HISS predicts that Hf2Nb2Al3 (P6/mmm) has a volume of the conventional unit cell of 124.4 Å³ and a number of atoms in the cell of 7. r2SCAN+rVV10 predicts that hexagonal KAs4O6Br (P6/mmm) has a volume of the conventional unit cell (Z = 1) of 210.2 Å³. rSCAN predicts that diamond-cubic Ge (Fd-3m) has a volume of the conventional unit cell of 183.1 Å³, a number of atoms in the cell of 8 and a volume per atom of 22.88 Å³. PET-OMat-S (machine-learned potential) predicts that hexagonal Ni2In (P63/mmc) has a volume of the conventional unit cell (Z = 2) of 84.05 Å³. HSE06 predicts that Ba2CaScTi2O9 (P-3m1) has a volume of the conventional unit cell of 192.1 Å³, a number of atoms in the cell of 15 and a volume per atom of 12.81 Å³. r²SCAN gives Ag4RuO5 (P-1) a volume of the conventional unit cell of 271.0 Å³ and a number of atoms in the cell of 20. r²SCAN predicts that orthorhombic ordered Na0.5Li0.5Pt (Imm2) has a volume of the conventional unit cell of 121.3 Å³, a number of atoms in the cell of 8 and a volume per atom of 15.16 Å³. r2SCAN+U gives orthorhombic CrTaO5 (Pnma) a volume of the conventional unit cell of 455.0 Å³ and a number of formula units Z of 4. r2SCAN+D3(BJ) predicts that trigonal In2Se (P-3m1) has a volume of the conventional unit cell of 80.90 Å³, a number of atoms in the cell of 3 and a volume per atom of 26.97 Å³. HSE06 predicts that tetragonal SrCdCr2O8 (I-4m2) has a volume of the conventional unit cell of 343.2 Å³, a number of formula units Z of 2 and a volume per atom of 14.30 Å³. PBE gives tetragonal TaTiC2 (P-4m2) a volume of the conventional unit cell of 54.74 Å³ and a number of atoms in the cell of 4. r²SCAN predicts that Ba3Mg7Zn4 (C2/m) has a volume of the conventional unit cell of 756.0 Å³ and a number of formula units Z of 2. r²SCAN gives tetragonal BeCN2 (I-42d) a volume of the conventional unit cell (Z = 8) of 301.9 Å³. MACE-MPA-0+D3(BJ) (machine-learned potential) predicts that rhombohedral MnBi2Se2Te2 (R-3m) has a volume of the conventional unit cell (hexagonal axes) of 585.6 Å³, a number of atoms in the cell of 21 and a volume per atom of 27.89 Å³. MACE-MPA-0 (machine-learned potential) gives Ge3Si5 (R3m) a volume of the conventional unit cell (hexagonal axes) of 513.5 Å³ and a number of atoms in the cell of 24. EAM (force field) gives orthorhombic TaWMo (Fmm2) a volume of the conventional unit cell (Z = 4) of 196.8 Å³. r²SCAN predicts that Sc2CoPt (P4/mmm) has a volume of the conventional unit cell of 67.24 Å³, a number of atoms in the cell of 4 and a volume per atom of 16.81 Å³. LDA gives rhombohedral ScAlO3 (R3c) a volume of the conventional unit cell (hexagonal axes, 30 atoms) of 283.0 Å³. HSE06 gives trigonal Mg3Pd4In2 (P-3m1) a volume of the conventional unit cell (Z = 1) of 154.2 Å³. r²SCAN gives triclinic Ir8Te3S9 (P1) a volume of the conventional unit cell of 352.5 Å³, a number of formula units Z of 1 and a volume per atom of 17.63 Å³. r²SCAN predicts that orthorhombic TiSiO4 (C2221) has a volume of the conventional unit cell of 491.1 Å³, a number of formula units Z of 4 and a volume per atom of 20.46 Å³. r²SCAN predicts that monoclinic MgPd8Te2 (C2/m) has a volume of the conventional unit cell of 372.2 Å³ and a number of formula units Z of 2. PBEsol predicts that rhombohedral La4PTe3 (R-3m) has a volume of the conventional unit cell (hexagonal axes) of 744.5 Å³ and a number of formula units Z of 3. r²SCAN predicts that tetragonal LaAg2Zn2 (I4/mmm) has a volume of the conventional unit cell of 211.9 Å³ and a number of atoms in the cell of 10.